With AM05, we obtain for tetragonal K2NaVO8 (I-42m) a unit cell volume of 323.2 Å³ and a number of formula units Z of 2.

With vdW-DF3-opt2, we obtain for orthorhombic PbSn3Te4 (Cmmm) a unit cell volume of 523.5 Å³, a number of formula units Z of 2 and a volume per atom of 32.72 Å³.

Calculations on filled skutterudite CaFe4P12 with r2SCAN meta-GGA yield a unit cell volume (Z = 2) of 471.2 Å³.

Calculations on hexagonal rubidium dichloroiodate (P63/mmc) with DFT (PBEsol) yield a unit cell volume of 366.0 Å³, a number of atoms in the cell of 8 and a volume per atom of 45.75 Å³.

With DFT (PBE), we obtain for monoclinic YInSc5N7 (Cm) a unit cell volume of 342.8 Å³, a number of atoms in the cell of 28 and a volume per atom of 12.24 Å³.

Calculations on monoclinic SnMoSe4 (C2/m) with r2SCAN+rVV10 yield a unit cell volume of 285.7 Å³ and a number of atoms in the cell of 12.

With TPSS, we obtain for tetragonal WGeSi (I4mm) a unit cell volume of 84.78 Å³ and a number of formula units Z of 2.

With LAK, we obtain for hexagonal PbSrTi2O6 (P-6m2) a unit cell volume (10 atoms) of 138.7 Å³.

With PET-MAD-S 1.6 (machine-learned potential), we obtain for In3PAs2 (Imm2) a unit cell volume (12 atoms) of 329.8 Å³.

Calculations on hexagonal K6CrSbTe3 (P63mc) with r2SCANh yield a unit cell volume of 878.2 Å³ and a number of formula units Z of 2.

Calculations on BaAg2SnSi (I4mm) with r2SCAN meta-GGA yield a unit cell volume of 242.5 Å³ and a number of atoms in the cell of 10.

Calculations on C14 VBe2 (P63/mmc) with r2SCAN meta-GGA yield a unit cell volume of 116.3 Å³ and a number of atoms in the cell of 12.

With r2SCAN+U, we obtain for cubic LiBa2OsO6 (Fm-3m) a unit cell volume (Z = 4) of 532.0 Å³.

Calculations on orthorhombic Cs2P2Se6 (Immm) with r2SCAN+rVV10 yield a unit cell volume of 644.4 Å³ and a number of atoms in the cell of 20.

Calculations on orthorhombic Pd3Pb3Bi4 (Cmcm) with r2SCAN+rVV10 yield a unit cell volume of 1044 Å³ and a number of atoms in the cell of 40.

Calculations on tetragonal calcium tetrahydroborate (P-42m) with r2SCAN meta-GGA yield a unit cell volume (11 atoms) of 104.8 Å³.